Crystal; Space group; Theory; k (film, λ = 193 nm); Real part of the film's complex refractive index at 193 nm
CoFe₂S₃; Imm2; r2SCAN with the gap of HSE06, with independent particles; 0.69; 1.59